When a C-on-Sb substitution in Hf2ZrPt4Sb4 [I-42m] (Wyckoff 4e, x = 0, y = 0, z = 0.27) is calculated with r2SCAN with HSE06 band edges, the PL FWHM (300 K, electron capture, initial charge 0) is 0.29 eV.